First-principles data

MgRbH$_{2}$F [P4/mmm] by DFT-PBEsol -> unit cell volume (Z = 1) 67.23 Å³
Mo$_{2}$NbW [P2/m] by DFT-PBE -> volume of the conventional unit cell 65.48 Å³, number of atoms in the cell 4
PbHgSe2 [Cm] by rev-vdW-DF2 -> cell volume (Z = 2) 231.3 Å³
ZnCdCuO$_{3}$ [P$\bar{3}$m1] by vdW-DF2 -> unit-cell volume 143.2 Å³, number of atoms in the cell 12
InEuBr$_{3}$ [Cmcm] by r²SCAN+rVV10 -> unit-cell volume 675.4 Å³, number of atoms in the cell 20
Ga$_{4}$Co$_{9}$Nd [I4/mcm] by DFT-r2SCAN -> cell volume V (Z = 4) 748.2 Å³
ordered CaCd$_{0.5}$Zn$_{0.5}$Se$_{2}$ [Amm2] by DFT-PBEsol -> conventional cell volume (16 atoms) 471.3 Å³
NbWSe$_{2}$Te$_{2}$ [P3m1] by PBE+D3(BJ) -> unit cell volume 136.2 Å³, number of atoms in the cell 6
AlWSi [Fdd2] by DFT-r2SCAN -> unit cell volume 340.1 Å³, number of atoms in the cell 24
GaCu$_{2}$Y$_{2}$ [Cmmm] by BEEF-vdW -> cell volume 204.0 Å³, number of atoms in the cell 10, volume per atom 20.40 Å³
Co$_{3}$NbB$_{2}$ [P6/mmm] by PET-OMat-S (machine-learned potential) -> cell volume V 59.61 Å³, number of formula units Z 1
V$_{2}$Ni$_{2}$CoO$_{8}$ [Cmce] by PBE+U -> unit cell volume 584.5 Å³, number of atoms in the cell 52